Simulation summary

Heusler ZrAu2In (Fm-3m, no. 225) was studied in DFT-PBEsol, where its lowest zone-center optical phonon frequency (negative if imaginary) equals 85.69 1/cm, its mean coefficient of linear thermal expansion at T = 300 K equals 12.52 ppm/K, its average Grüneisen parameter at 300 K equals 2.496, its heat capacity Cp at 300 K equals 101.24 J/(mol K) and its S_298.15 equals 190.28 J/(mol K).
InBP2 (R3m) was studied in PET-OMAD-S (machine-learned potential), where its S_298.15 equals 90.28 J/(mol K).
rutile germanium dioxide (GeO2) (P42/mnm, no. 136) was studied in DFT-PBEsol, where its mean coefficient of linear thermal expansion at T = 300 K equals 5.603 ppm/K, its average Grüneisen parameter at 300 K equals 1.226, its heat capacity Cp at 300 K equals 52.35 J/(mol K) and its S_298.15 equals 42.30 J/(mol K). When it is measured, the linear thermal expansion coefficient is 4.51 10⁻⁶/K (tetragonal, 300 K, directional average), the Grüneisen parameter is 1.166 (rutile, 293 K, thermal, from Hill average bulk modulus, ultrasonic pulse), the heat capacity is 50.166 J/(mol K) (tetragonal, 298 K) and the standard entropy is 9.5 cal/(mol K) (tetragonal, 298 K).
Within DFT-PBEsol, ordered In0.25Al0.75As (P-43m, no. 215) is found to have a lowest zone-center optical phonon frequency (negative if imaginary) of 66.28 1/cm, a mean coefficient of linear thermal expansion at T = 300 K of 4.252 ppm/K, an average Grüneisen parameter at 300 K of 0.558, a heat capacity Cp at 300 K of 45.20 J/(mol K) and a S_298.15 of 60.96 J/(mol K).
Li3Cu2SbO6 (C2/c, no. 15) was studied in harmonic phonons (r2SCAN, with PBEsol's Born charges), where its first phonon band gap edge ratio from r2SCAN (upper/lower, 1 when there is no gap) equals 1, its zero-point energy (r2SCAN) equals 65.6 meV/atom, its harmonic vibrational entropy at 298 K from r2SCAN equals 221 J/(mol K) and its harmonic phonon specific heat Cph at 298 K using the r2SCAN functional equals 232 J/(mol K).
Si3O4NF (Cm, no. 8) was studied in PBEsol, harmonic, where its PBEsol first phonon gap edge ratio (upper/lower, 1 if gapless) equals 1.03, its PBEsol zero-point energy equals 99.9 meV/atom and its vibrational entropy at 298 K (PBEsol) equals 134.1 J/(mol K).
SrTl3 (Pm-3m) was studied in PBEsol, quasi-harmonic to first order, at constant pressure, with the electrons' part, if any, where its isobaric heat capacity Cp at 300 K (PBEsol) equals 107.6 J/(mol K).
Within DFT-PBEsol, AgRh3 (Pm-3m) is found to have a mean coefficient of linear thermal expansion at T = 300 K of 10.25 ppm/K, an average Grüneisen parameter at 300 K of 2.498, a heat capacity Cp at 300 K of 102.04 J/(mol K) and a S_298.15 of 141.12 J/(mol K).
Within DFT-PBEsol, ordered Ga0.75Al0.25P (P3m1, no. 156) is found to have a S_298.15 of 50.46 J/(mol K).
RbLaS2 (R-3m) was studied in PET-OMAD-S (machine-learned potential), where its lowest zone-center optical phonon frequency (negative if imaginary) equals 68.91 1/cm, its mean coefficient of linear thermal expansion at T = 300 K equals 20.84 ppm/K, its linear thermal expansion coefficient perpendicular to the c axis at 300 K equals 15.98 ppm/K, its linear thermal expansion coefficient parallel to the c axis at 300 K equals 30.54 ppm/K, its average Grüneisen parameter at 300 K equals 1.496 and its heat capacity Cp at 300 K equals 99.04 J/(mol K).
zinc-blende BP (F-43m) was studied in DFT-PBEsol, where its mean coefficient of linear thermal expansion at T = 300 K equals 2.841 ppm/K, its average Grüneisen parameter at 300 K equals 0.685, its heat capacity Cp at 300 K equals 29.38 J/(mol K) and its S_298.15 equals 19.964 J/(mol K). Experiment gives BP (F-43m) a linear thermal expansion coefficient of 3.65 10⁻⁶/K (zincblende), a heat capacity of 7.5 cal/(mol K) (zincblende) and a standard entropy of 26.8 J/(mol K) (zincblende, 298.15 K).
Within a learned potential, harmonic, at constant volume, on a structure that the potential relaxed and DFT didn't, Cs2CN4 (Pnma, no. 62) is found to have a constant-volume heat capacity CV at 298 K (MLIP, harmonic approximation) of 138.6 J/(mol K).
Within DFT-PBEsol, ordered W0.5Mo0.5Si2 (P4/mmm, no. 123) is found to have a lowest zone-center optical phonon frequency (negative if imaginary) of 163.3 1/cm, a mean coefficient of linear thermal expansion at T = 300 K of 6.535 ppm/K, a linear thermal expansion coefficient perpendicular to the c axis at 300 K of 6.220 ppm/K, a linear thermal expansion coefficient parallel to the c axis at 300 K of 7.167 ppm/K, an average Grüneisen parameter at 300 K of 1.670 and a heat capacity Cp at 300 K of 64.50 J/(mol K).
Within PET-OMAD-S (machine-learned potential), CsCl-type cesium bromide (CsBr) (at 2 GPa) is found to have a mean coefficient of linear thermal expansion at T = 300 K of 30.15 ppm/K, an average Grüneisen parameter at 300 K of 1.933, a heat capacity Cp at 300 K of 51.92 J/(mol K) and a S_298.15 of 104.94 J/(mol K). Experimentally, CsBr (Pm-3m) at ambient pressure has a linear thermal expansion coefficient of 47.9 10⁻⁶/K (293 to 323 K), a Grüneisen parameter of 1.93 (expansion), a heat capacity of 52.93 J/(mol K) (298 K) and a standard entropy of 113.1 J/(mol K) (298 K).
Pb2SnS2Se (P-3m1, no. 164) was studied in DFT-PBEsol, where its lowest zone-center optical phonon frequency (negative if imaginary) equals 42.13 1/cm, its mean coefficient of linear thermal expansion at T = 300 K equals 22.22 ppm/K, its linear thermal expansion coefficient perpendicular to the c axis at 300 K equals 25.03 ppm/K, its linear thermal expansion coefficient parallel to the c axis at 300 K equals 16.59 ppm/K, its average Grüneisen parameter at 300 K equals 2.481 and its heat capacity Cp at 300 K equals 153.12 J/(mol K).
Within PBEsol, quasi-harmonic to first order, at constant pressure, with the electrons' part, if any, scheelite-type barium tungstate (BaWO4) (I41/a, no. 88) is found to have an isobaric heat capacity Cp at 300 K (PBEsol) of 118.2 J/(mol K). Experimentally, BaWO4 (I41/a) has a heat capacity of 133.8 J/(mol K) (298 K).
Within PET-MAD, harmonic (on a structure that the potential relaxed and DFT didn't), the barium aluminum germanide BaAlGe (P63/mmc, no. 194) is found to have an edge ratio ν_high/ν_low of the lowest-lying vibrational band gap predicted by an ML potential (1 for a gapless spectrum) of 1.63, a zero-point vibrational energy (ZPVE) from a machine-learning interatomic potential of 27.4 meV/atom, a vibrational entropy at 298 K from a machine-learning potential of 117.0 J/(mol K) and a constant-volume heat capacity CV at 298 K (MLIP, harmonic approximation) of 70.8 J/(mol K).
Hf2Ta3Re (R-3m) was studied in a learned potential, harmonic, at constant volume, on a structure that the potential relaxed and DFT didn't, where its constant-volume heat capacity CV at 298 K (MLIP, harmonic approximation) equals 144.6 J/(mol K).
tungsten diarsenide (WAs2) (C2/m, no. 12) was studied in DFT-PBEsol, where its lowest zone-center optical phonon frequency (negative if imaginary) equals 117.6 1/cm, its mean coefficient of linear thermal expansion at T = 300 K equals 7.644 ppm/K, its average Grüneisen parameter at 300 K equals 1.597, its heat capacity Cp at 300 K equals 71.64 J/(mol K) and its S_298.15 equals 94.53 J/(mol K).
Within DFT-PBEsol, Y4P3S (Pm-3m, no. 221) is found to have a mean coefficient of linear thermal expansion at T = 300 K of 9.225 ppm/K, an average Grüneisen parameter at 300 K of 1.506, a heat capacity Cp at 300 K of 185.44 J/(mol K) and a S_298.15 of 221.44 J/(mol K).
Within DFT-PBEsol, NaCl-type strontium oxide (SrO) (at 3 GPa) is found to have a mean coefficient of linear thermal expansion at T = 300 K of 10.58 ppm/K, an average Grüneisen parameter at 300 K of 1.517, a heat capacity Cp at 300 K of 45.14 J/(mol K) and a S_298.15 of 52.74 J/(mol K). Experiment gives SrO (Fm-3m) at ambient pressure a linear thermal expansion coefficient of 13.9 10⁻⁶/K (293 to 1473 K), a heat capacity of 44.736 J/(mol K) (298 K, from polynomial fit against temperature) and a standard entropy of 54.4 J/(mol K) (298 K). Experiment gives SrO (rock salt, Fm-3m) at ambient pressure a Grüneisen parameter of 1.733 (296 K, thermodynamic, from expansion, bulk modulus and heat capacity).
Y2PaC2H3 (R-3m, no. 166) was studied in PBEsol, quasi-harmonic to first order, at constant pressure, where its isobaric heat capacity Cp at 300 K (PBEsol) equals 130.4 J/(mol K).
Within PET-OMAD-S (machine-learned potential), diamond cubic Si (Fd-3m) is found to have a mean coefficient of linear thermal expansion at T = 300 K of 1.879 ppm/K, an average Grüneisen parameter at 300 K of 0.298, a heat capacity Cp at 300 K of 20.10 J/(mol K) and a S_298.15 of 20.20 J/(mol K). When it is measured, the linear thermal expansion coefficient is 2.6 10⁻⁶/K (diamond cubic, 300 K), the Grüneisen parameter is 0.45 (298 K), the heat capacity is 19 J/(mol K) (diamond cubic, 298 K) and the standard entropy is 18.7 J/(mol K) (298.2 K, heat capacity integration).
NaSi3BO8 (C2, no. 5) (element: Na) was studied in a learned potential, harmonic, at constant volume, on a structure that the potential relaxed and DFT didn't, where its constant-volume heat capacity CV at 298 K (MLIP, harmonic approximation) equals 188 J/(mol K).